Calculated properties

C14H8N2O4 [Pc] | r²SCAN+rVV10 | CBM effective mass 12.00 m0
LaCsS2 [R-3m, rhombohedral] | DFT-LDA | CBM effective mass 0.57 m0
C9H10ClNO3S [P-1, triclinic] | r²SCAN+rVV10 | CBM effective mass 4.90 m0
Mg5MnS6 [C2/m] | r2SCAN meta-GGA | CBM effective mass 2.20 m0
SnCuLiMgSe4 [I-4, tetragonal] | PBEsol+D3(BJ) | CBM effective mass 0.12 m0
HfCrNaTe4 [Cm, monoclinic] | r2SCAN meta-GGA (remark: doubtful: the gap is so narrow that the bands may be inverted) | CBM effective mass 0.51 m0
Fr3OsH7 [Fmm2] | r2SCAN meta-GGA | CBM effective mass 0.38 m0
ZnCsP [P-6m2, hexagonal], -2.4% uniaxial strain along [1-100], other dimensions held | PBEsol+D3(BJ) | CBM effective mass 0.33 m0
MnC2O6 [P2_1/c, monoclinic] | r²SCAN+U | CBM effective mass 3.30 m0
LiCuPdO4 [Imma] | r2SCAN meta-GGA | CBM effective mass 5.80 m0
C14H32N6 [P-1, triclinic] | r²SCAN+rVV10 | CBM effective mass 1.70 m0
Ag2SrS2 [I4/mmm, tetragonal] | DFT (PBEsol) | CBM effective mass 0.14 m0
PdSr2TeO6 [C2/m, monoclinic] | DFT-LDA | CBM effective mass 2.82 m0
CsKZrSe3 [C2/c] | r²SCAN+rVV10 | CBM effective mass 1.90 m0
VInMnF6 [C2, monoclinic] | r²SCAN+U | CBM effective mass 34.00 m0
Bi2Te3 [P-3m1], -2% biaxial strain in the (0001) plane | r²SCAN+D3(BJ) (remark: doubtful) | CBM effective mass 0.14 m0; vs experimental value: unstrained Bi2Te3 (tetradymite, R-3m): electron mass 0.58 m_e (density-of-states)